Task: estimate the DFT-r2SCAN result for monoclinic palladium bismuth selenide (Pd5Bi2Se2) [C2/m].
Answer: 4d-projected electron count per Pd site in the occupied bands 9.2, centre of gravity of the occupied Pd 4d states with respect to the Fermi energy -3.11 eV, 6s-projected electron count per Bi site in the occupied bands 1.8, centre of gravity of the occupied Bi 6s states with respect to the Fermi energy -11.09 eV, 6p-projected electron count per Bi site in the occupied bands 2.9 and centre of gravity of the occupied Bi 6p states with respect to the Fermi energy -3.45 eV

Q: What does DFT-r2SCAN give for tetragonal intermetallic FeCo3 [I4/mmm]?
A: The electronic DOS in a window of about ±0.2 eV centered on the Fermi energy is 0.659 states/eV per atom, the mean Fermi speed is 4.527 10⁵ m/s, the DOS spin polarization near E_F is -60.96 %, the G_Hill is 64.90 GPa, the polycrystalline Young's modulus (Hill) is 175.8 GPa and the single-crystal elastic constant C11 is 228.7 GPa.

Q: What does r2SCAN+rVV10 give for 1T-Ta2CS2 [P-3m1]?
A: The EFG tensor eigenvalue V_zz for Ta is -8.05 ×10²¹ V/m², the Ta-site field-gradient asymmetry parameter is 0.00, the Ta quadrupolar coupling constant C_Q (absolute value) is 617 MHz, the max. NQR freq. (Ta) is 132 MHz, the EFG tensor eigenvalue V_zz for C is 0.08 ×10²¹ V/m² and the C-site field-gradient asymmetry parameter is 0.00.

Task: estimate the DFT-r2SCAN result for the 119Sn Mössbauer spectrum of La2PtSn3 [Pmm2].
Answer: ⟨δ⟩ relative to CaSnO3 or SnO2 1.84 mm/s